GGA-PBEsol gives zinc-blende SiC ([110]–[001] shear strain: +2.25%) a theoretical band gap of 1.12 eV. In the lab, unstrained SiC (β (cubic, diamond-type), F-43m) shows a band gap of 2.2 eV.
M06-SX predicts that tetragonal Bi2 Nb1 Si2 Zr1 (P4mm) has a theoretical band gap of 0.00 eV.
HSE06 hybrid DFT predicts that monoclinic Br5 Cu1 Rb1 Y1 (C2/c) has a theoretical band gap of 3.59 eV.
DFT-LDA predicts that monoclinic C4H6S (C2/c) has a theoretical band gap of 1.71 eV.
HSE06 hybrid DFT predicts that Mn2Au4Cu3 (C2/m) has a theoretical band gap of 0.00 eV.
HSE06 hybrid DFT predicts that tetragonal Cr1 F6 In3 (P4/mnc) has a theoretical band gap of 2.51 eV.
HSE06 hybrid DFT gives Mn5Si2O10 (P21/c) a theoretical band gap of 2.86 eV.
HSE06 hybrid DFT gives R-Nb2O5 (C2/m) a theoretical band gap of 3.73 eV. Experimentally, Nb2O5 (U3O8 type) has a band gap of 3.3 eV.
HSE06 hybrid DFT gives orthorhombic Ag1 Sn4 (Ccce) a theoretical band gap of 0.00 eV.
r2SCAN meta-GGA predicts that tetragonal B2 Ru5 Ta1 Zr2 (P4/mbm) has a theoretical band gap of 0.00 eV.
HSE06 hybrid DFT gives triclinic Cr1 F3 In1 (P-1) a theoretical band gap of 1.71 eV.
rev-vdW-DF2 gives C3H6Cl6Si3 (P-1) a theoretical band gap of 5.26 eV.